Simulation summary

| formula | space group | theory | RPA underestimate of E_coh [eV per atom] |
|---|---|---|---|
| ordered BeTe0.5Se0.5 | I-42d | derived from diffusion Monte Carlo on cohesion (with LDA's fixed nodes) and from the RPA on formation and cohesion (on r2SCAN's orbitals) | 0.17 |